First-principles data

With r²SCAN with spin-orbit coupling, we obtain for As$_2$In$_2$ORb$_2$ (P6$_3$/mmc, #194) a band gap by r2SCAN with spin-orbit coupling of 0.27 eV.